DFT results

Ti4SiC (space group Imma, orthorhombic); PBE; unit cell volume 379.3 Å³; number of formula units Z 4
WIn3O6 (space group C2221, orthorhombic); r2SCAN; unit cell volume (Z = 16) 2261 Å³
MnZnSi (space group P4/nmm, tetragonal); SevenNet-0 (machine-learned potential) (remark: not the ground state); unit cell volume 83.07 Å³; number of atoms in the cell 6; volume per atom 13.85 Å³
Rb2Hg3F9 (space group P-3m1); r2SCAN; unit cell volume 263.9 Å³; number of formula units Z 1
HfBaN2 (space group P63/mmc, hexagonal); r2SCAN; unit cell volume (8 atoms) 123.4 Å³
L12 AgCu3; LDA; unit cell volume (4 atoms) 49.21 Å³
TiSi4C5 (space group P3m1, trigonal); GFN1-xTB (tight binding); unit cell volume 112.9 Å³; number of formula units Z 1; volume per atom 11.29 Å³
ZnCs2Cl2F2 (space group Pnma, orthorhombic); r2SCAN+rVV10; unit cell volume 754.3 Å³; number of formula units Z 4
SnAgAu2 (space group P-6m2, hexagonal); PET-OMAD-S (machine-learned potential); unit cell volume (Z = 1) 84.55 Å³
AlBSb2 (space group R3m, rhombohedral); PBEsol; unit cell volume (hexagonal axes) 279.4 Å³; number of atoms in the cell 12
Pb2Ru2YLaSi2 (space group P-1, triclinic); HSE06; unit cell volume (Z = 2) 343.4 Å³
NbAu2BaS4 (space group I222, orthorhombic); r2SCAN; unit cell volume 421.0 Å³; number of formula units Z 2
scandium(III) telluride (space group P21/m, monoclinic); SevenNet-l3i5 (machine-learned potential); unit cell volume 305.4 Å³; number of formula units Z 2
Ge7Si (space group P-4m2, tetragonal); r2SCAN; unit cell volume 179.1 Å³; number of atoms in the cell 8
MnNi2O4 (space group C2/m, monoclinic); r2SCAN+U; unit cell volume 138.7 Å³; number of atoms in the cell 14
SrSb2 (space group P21/m); PBEsol; unit cell volume 182.4 Å³; number of atoms in the cell 6
silver gallium telluride (space group F-43m, cubic); PBEsol; unit cell volume 1944 Å³; number of atoms in the cell 64; volume per atom 30.37 Å³
Ag3ReP2 (space group P-6m2, hexagonal); PBEsol; unit cell volume (Z = 1) 98.82 Å³
Sn4BiPTe4 (space group I4/m, tetragonal); r2SCAN; unit cell volume (20 atoms) 613.0 Å³
Mo2WSi2C5 (space group P3m1, trigonal); SevenNet-l3i5 (machine-learned potential); unit cell volume 117.1 Å³; number of formula units Z 1
CuKS (space group P4/nmm, tetragonal); r2SCAN+rVV10; unit cell volume 118.9 Å³; number of formula units Z 2
wolframite-type iron tungstate; AM05; unit cell volume 129.5 Å³; number of formula units Z 2
V5S4 (space group I4/m, tetragonal); r2SCAN+rVV10; unit cell volume 250.1 Å³; number of atoms in the cell 18
Ni7Ag2 (space group P-62m); HSE06 (remark: doubtful: the cell isn't fully relaxed); unit cell volume 120.1 Å³; number of formula units Z 1
Si6C3SnGe2 (space group Cm, monoclinic); PBE; unit cell volume (Z = 2) 404.7 Å³
Mn4Se2STe (space group I-42m); PBEsol (remark: not the ground state); unit cell volume (16 atoms) 395.9 Å³
CuK3Cs2O2Te (space group P-4m2, tetragonal); r2SCAN; unit cell volume (9 atoms) 296.4 Å³
Hg2Ni3O8 (space group C2/m); r2SCAN+U+rVV10; unit cell volume (Z = 2) 285.7 Å³; volume per atom 10.99 Å³
Nb2Ga (space group I4/mmm); PBEsol; unit cell volume (6 atoms) 100.4 Å³
BiMnVO5 (space group P-1); r2SCAN+U; unit cell volume (16 atoms) 226.1 Å³; volume per atom 14.13 Å³
AlY2ScN4 (space group Cmmm, orthorhombic); PBEsol; unit cell volume 198.5 Å³; number of formula units Z 2
cadmium orthogermanate (space group I-42m, tetragonal); OFR2; unit cell volume 225.5 Å³; number of formula units Z 2